Computed values

[BEEF-vdW] Ga2SeTeS in Cc: unit-cell volume (20 atoms) = 552.0 Å³
[r²SCAN] Ba2SrYPd4 in Pmm2: unit-cell volume = 221.8 Å³, number of atoms in the cell = 8
[r²SCAN] Sn2TaO4Cl in P4/mmm: unit-cell volume = 118.3 Å³, number of formula units Z = 1, volume per atom = 14.79 Å³
[PET-MAD-S 1.6+D3(BJ) (machine-learned potential)] Sr4MgZnN4 in Cmmm: unit-cell volume = 386.0 Å³, number of atoms in the cell = 20, volume per atom = 19.30 Å³
[MACE-MPA-0 (machine-learned potential)] NbO2 in I4_1/a: unit-cell volume (Z = 16) = 585.9 Å³
[r2SCAN+rVV10] K2YAcTe4 in P2/m: unit-cell volume (Z = 1) = 303.5 Å³
[r²SCAN] Ca5Ga5Si3H2 in R3m: unit-cell volume (hexagonal axes) = 916.7 Å³, number of atoms in the cell = 45
[PET-OMAD-S (machine-learned potential)] InB2N2Sb in Cm: unit-cell volume (24 atoms) = 498.2 Å³
[r2SCAN+SOC] HfTa2V3C3 in P3m1: unit-cell volume = 114.1 Å³, number of formula units Z = 1, volume per atom = 12.67 Å³
[GGA-PBE] MoPt3 in Pm-3m: unit-cell volume (Z = 1) = 62.68 Å³
[HSE] ZrNbC2 in P-3m1: unit-cell volume (Z = 3) = 142.9 Å³
[r2SCANh] BaCrRuH6 in Cc: unit-cell volume (36 atoms) = 411.1 Å³
[OFR2] Au3Al in Immm: unit-cell volume (Z = 2) = 132.5 Å³
[MACE-MPA-0 (machine-learned potential)] Mg5SSe4 in I4/mmm: unit-cell volume = 404.7 Å³, number of formula units Z = 2
[r²SCAN] FeCoSi in Pnma: unit-cell volume = 132.4 Å³, number of formula units Z = 4, volume per atom = 11.03 Å³
[HSE] La2Au2Ti3O10 in Cmce: unit-cell volume (68 atoms) = 892.2 Å³